Crystal  Space group  Functional  Remark  Result
double perovskite CuBa₂TeO₆  -  PBE  -  cell volume (Z = 2) 284.2 Å³
Zn₂HgCdSe₄  P3m1, trigonal  MACE-MPA-0 (machine-learned potential)  -  unit cell volume 216.4 Å³; number of formula units Z 1
HfW  Cmmm  r2SCAN  -  volume of the conventional unit cell 72.68 Å³; number of formula units Z 2
SiGeO4  Cmmm  SevenNet-0 (machine-learned potential)  -  cell volume V 106.4 Å³; number of formula units Z 2
Sc2HfIn3  P4/mmm  r2SCAN+SOC  -  unit cell volume (Z = 1) 130.9 Å³; volume per atom 21.82 Å³
Cs4ZnHgCl8  Pm  PBEsol  -  conventional cell volume 475.0 Å³; number of formula units Z 1
Ga₃Hg₃TeSe₂I₃  P31m, trigonal  PBEsol+D4  -  unit cell volume (Z = 1) 348.8 Å³
SnHfSr₂O₆  P4/mcc, tetragonal  PBE  -  unit cell volume 276.4 Å³; number of atoms in the cell 20; volume per atom 13.82 Å³
Hf3Zr9O4  R32  r2SCAN+rVV10  -  volume of the unit cell (hexagonal axes) 845.3 Å³; number of atoms in the cell 48
C₈H₆Br₂I₃S₆  Cmcm, orthorhombic  r2SCAN+rVV10  -  conventional cell volume (Z = 4) 1880 Å³
GaPO4  C2221  LDA  -  cell volume V (24 atoms) 318.3 Å³
tetragonal tungsten disilicide  -  CHGNet 0.3.0 (machine-learned potential)  -  volume of the conventional unit cell (Z = 2) 81.76 Å³; volume per atom 13.63 Å³
SnTi3S8  C2/m  GFN1-xTB (tight binding)  doubtful: it relaxed to a cell whose proportions differ from the given one's by over 8%  unit cell volume 404.4 Å³; number of atoms in the cell 24
TiAlYSrO₆  P4₂/n, tetragonal  r2SCAN  -  cell volume V (40 atoms) 439.2 Å³
Pb3SnS4  R-3m  PBEsol  -  cell volume V (hexagonal axes, 24 atoms) 604.2 Å³
FeAg₂GeSe₄  Pmn2₁, orthorhombic  PBEsol  not the ground state  volume of the unit cell 380.6 Å³; number of atoms in the cell 16
D019 Ti3In  P63/mmc  MACE-MPA-0 (machine-learned potential)  -  unit cell volume 144.9 Å³; number of formula units Z 2
V₃NaO₇  Pnma, orthorhombic  HSE06  -  unit cell volume 584.8 Å³; number of formula units Z 4
GaInY₂O₆  P6̄m2, hexagonal  r2SCAN  -  volume of the unit cell 132.8 Å³; number of atoms in the cell 10; volume per atom 13.28 Å³
VCuO₂  C2/c, monoclinic  r2SCAN+U  -  unit-cell volume (Z = 4) 179.5 Å³
InB₄NAs₄  R3m, rhombohedral  HSE06  -  conventional cell volume (hexagonal axes) 422.2 Å³; number of formula units Z 3; volume per atom 14.07 Å³
CrNa₄Se₂Br₃  R3̄m, rhombohedral  r2SCAN  -  volume of the unit cell (hexagonal axes) 1404 Å³; number of atoms in the cell 60
Ga2Al2Sb3As  Fmm2  PBE+D3(BJ)  -  volume of the unit cell 883.8 Å³; number of atoms in the cell 32
Al₄PtNiIr₄Mn₂Hf₄  I4̄2m, tetragonal  PBEsol  -  volume of the conventional unit cell (32 atoms) 474.2 Å³